First-principles data

a-Sb$_{54}$Se$_{46}$ by r2SCAN+rVV10 (remark: a learned potential made the glass) -> vibrational entropy S$_{vib}$ at 300 K 5.53 k_B per atom, zero-point energy per atom 20.4 meV per atom
a-Ta$_{0.74}$Bi$_{0.14}$Ti$_{0.12}$O$_{2.3}$ by r2SCAN+rVV10 (remark: a learned potential made the glass) -> vibrational entropy S$_{vib}$ at 300 K 2.50 k_B per atom, zero-point energy per atom 69.8 meV per atom
amorphous Ti39Y35Zr26 oxide by r2SCAN+rVV10 (remark: a learned potential made the glass) -> vibrational entropy S$_{vib}$ at 300 K 2.27 k_B per atom, zero-point energy per atom 68.5 meV per atom
amorphous In19Si17Se64 by r2SCAN+rVV10 (remark: a learned potential made the glass) -> vibrational entropy S$_{vib}$ at 300 K 4.62 k_B per atom, zero-point energy per atom 31.9 meV per atom
a-Si$_{0.93}$La$_{0.07}$O$_{x}$N$_{y}$ (N/(N+O) = 0.63) by r2SCAN+rVV10 (remark: a learned potential made the glass) -> vibrational entropy S$_{vib}$ at 300 K 1.43 k_B per atom, zero-point energy per atom 106 meV per atom
a-Si$_{0.89}$Y$_{0.11}$O$_{1.945}$ by r2SCAN+rVV10 (remark: a learned potential made the glass; the cells have voids) -> vibrational entropy S$_{vib}$ at 300 K 1.80 k_B per atom, zero-point energy per atom 101 meV per atom
a-Si$_{0.54}$Al$_{0.33}$Ca$_{0.13}$O$_{1.705}$ by r2SCAN+rVV10 (remark: a learned potential made the glass; the cells have voids) -> vibrational entropy S$_{vib}$ at 300 K 1.80 k_B per atom, zero-point energy per atom 95.8 meV per atom
a-Si$_{0.92}$Zr$_{0.08}$O$_{2}$ by r2SCAN+rVV10 (remark: a learned potential made the glass) -> vibrational entropy S$_{vib}$ at 300 K 1.76 k_B per atom, zero-point energy per atom 102 meV per atom
a-Ge$_{23}$Sb$_{23}$Se$_{54}$ by r2SCAN+rVV10 (remark: a learned potential made the glass) -> vibrational entropy S$_{vib}$ at 300 K 5.11 k_B per atom, zero-point energy per atom 24.5 meV per atom
a-La$_{0.49}$Si$_{0.23}$Zr$_{0.16}$Sc$_{0.12}$O$_{1.695}$ by r2SCAN+rVV10 (remark: a learned potential made the glass) -> vibrational entropy S$_{vib}$ at 300 K 2.55 k_B per atom, zero-point energy per atom 68.2 meV per atom
a-Si$_{0.72}$Zr$_{0.21}$Al$_{0.07}$O$_{x}$N$_{y}$ (N/(N+O) = 0.72) by r2SCAN+rVV10 (remark: a learned potential made the glass) -> vibrational entropy S$_{vib}$ at 300 K 1.52 k_B per atom, zero-point energy per atom 101 meV per atom
a-Ta$_{0.8}$Hf$_{0.2}$O$_{2.4}$ by r2SCAN+rVV10 (remark: a learned potential made the glass) -> vibrational entropy S$_{vib}$ at 300 K 2.47 k_B per atom, zero-point energy per atom 71.1 meV per atom
B$_{16}$Co$_{20}$Fe$_{56}$Ta$_{8}$ metallic glass by r2SCAN (remark: a learned potential made the glass) -> vibrational entropy S$_{vib}$ at 300 K 3.21 k_B per atom, zero-point energy per atom 44.9 meV per atom
amorphous Zn70Sn18In12 oxide by r2SCAN+rVV10 (remark: a learned potential made the glass) -> vibrational entropy S$_{vib}$ at 300 K 2.73 k_B per atom, zero-point energy per atom 60.1 meV per atom
a-Hf$_{0.5}$Y$_{0.39}$Si$_{0.11}$O$_{x}$N$_{y}$ (N/(N+O) = 0.13) by r2SCAN+rVV10 (remark: a learned potential made the glass) -> vibrational entropy S$_{vib}$ at 300 K 2.43 k_B per atom, zero-point energy per atom 68.7 meV per atom
a-Zn$_{0.65}$Ge$_{0.25}$Ga$_{0.1}$O$_{1.3}$ by r2SCAN+rVV10 (remark: a learned potential made the glass) -> vibrational entropy S$_{vib}$ at 300 K 2.61 k_B per atom, zero-point energy per atom 65.7 meV per atom
a-Ca$_{0.4}$Al$_{0.38}$Si$_{0.22}$O$_{1.41}$ by r2SCAN+rVV10 (remark: a learned potential made the glass) -> vibrational entropy S$_{vib}$ at 300 K 2.01 k_B per atom, zero-point energy per atom 83.2 meV per atom
Co$_{18}$Fe$_{67}$Nb$_{8}$P$_{7}$ metallic glass by r2SCAN (remark: a learned potential made the glass) -> vibrational entropy S$_{vib}$ at 300 K 3.54 k_B per atom, zero-point energy per atom 37.5 meV per atom
a-Si$_{0.64}$Mg$_{0.29}$Al$_{0.07}$O$_{1.675}$ by r2SCAN+rVV10 (remark: a learned potential made the glass) -> vibrational entropy S$_{vib}$ at 300 K 1.74 k_B per atom, zero-point energy per atom 96.5 meV per atom
W$_{52}$Zr$_{48}$ metallic glass by r2SCAN (remark: a learned potential made the glass) -> vibrational entropy S$_{vib}$ at 300 K 4.65 k_B per atom, zero-point energy per atom 25.1 meV per atom
a-In$_{0.64}$Hf$_{0.19}$Si$_{0.17}$O$_{1.68}$ by r2SCAN+rVV10 (remark: a learned potential made the glass) -> vibrational entropy S$_{vib}$ at 300 K 2.50 k_B per atom, zero-point energy per atom 69.4 meV per atom
a-Si$_{0.37}$Al$_{0.33}$La$_{0.3}$O$_{1.685}$ by r2SCAN+rVV10 (remark: a learned potential made the glass) -> vibrational entropy S$_{vib}$ at 300 K 2.12 k_B per atom, zero-point energy per atom 84.9 meV per atom
amorphous Nb33Al29Ti20Ge18 oxide by r2SCAN+rVV10 (remark: a learned potential made the glass) -> vibrational entropy S$_{vib}$ at 300 K 2.06 k_B per atom, zero-point energy per atom 79.1 meV per atom
a-Si$_{0.53}$Ca$_{0.23}$B$_{0.16}$Y$_{0.08}$O$_{x}$N$_{y}$ (N/(N+O) = 0.39) by r2SCAN+rVV10 (remark: a learned potential made the glass) -> vibrational entropy S$_{vib}$ at 300 K 1.78 k_B per atom, zero-point energy per atom 98.1 meV per atom
amorphous C65Si17N11H7 at 2.891 g/cm³ by r2SCAN+rVV10 (remark: a learned potential made the glass; the alloy has partly unmixed) -> vibrational entropy S$_{vib}$ at 300 K 0.779 k_B per atom, zero-point energy per atom 155 meV per atom
a-Si$_{0.78}$Zr$_{0.22}$O$_{x}$N$_{y}$ (N/(N+O) = 0.21) by r2SCAN+rVV10 (remark: a learned potential made the glass) -> vibrational entropy S$_{vib}$ at 300 K 1.70 k_B per atom, zero-point energy per atom 98.2 meV per atom
amorphous B43Al32Si25 oxide by r2SCAN+rVV10 (remark: a learned potential made the glass; the cells have voids) -> vibrational entropy S$_{vib}$ at 300 K 1.65 k_B per atom, zero-point energy per atom 111 meV per atom
amorphous Ge36As30Te34 by r2SCAN+rVV10 (remark: a learned potential made the glass) -> vibrational entropy S$_{vib}$ at 300 K 5.04 k_B per atom, zero-point energy per atom 24.5 meV per atom
a-Zn$_{0.67}$Ga$_{0.25}$In$_{0.08}$O$_{1.165}$ by r2SCAN+rVV10 (remark: a learned potential made the glass) -> vibrational entropy S$_{vib}$ at 300 K 2.72 k_B per atom, zero-point energy per atom 61.3 meV per atom
a-Hf$_{0.78}$Si$_{0.22}$O$_{2}$ by r2SCAN+rVV10 (remark: a learned potential made the glass) -> vibrational entropy S$_{vib}$ at 300 K 2.29 k_B per atom, zero-point energy per atom 75.4 meV per atom
amorphous Hf77Al15Zr8 oxide by r2SCAN+rVV10 (remark: a learned potential made the glass) -> vibrational entropy S$_{vib}$ at 300 K 2.32 k_B per atom, zero-point energy per atom 70.5 meV per atom
a-Si$_{0.67}$B$_{0.33}$O$_{x}$N$_{y}$ (N/(N+O) = 0.38) by r2SCAN+rVV10 (remark: a learned potential made the glass) -> vibrational entropy S$_{vib}$ at 300 K 1.38 k_B per atom, zero-point energy per atom 116 meV per atom